When amorphous 31.6In2O3–34.2SnO2–34.2ZnO (mol%) is calculated with r²SCAN with HSE06's shift (remark: a learned potential made the glass), the n (λ = 633 nm) is 2.115.

We ran r²SCAN with HSE06's shift on amorphous C56Si44 (density 2.299 g/cm³) (remark: a learned potential made the glass; this method failed a lab check: refractive index) and found that its n (λ = 633 nm) is 2.811.

When amorphous Sn55Ge28Zn17 oxide is calculated with r²SCAN with HSE06's shift (remark: a learned potential made the glass), the n (λ = 633 nm) is 1.955.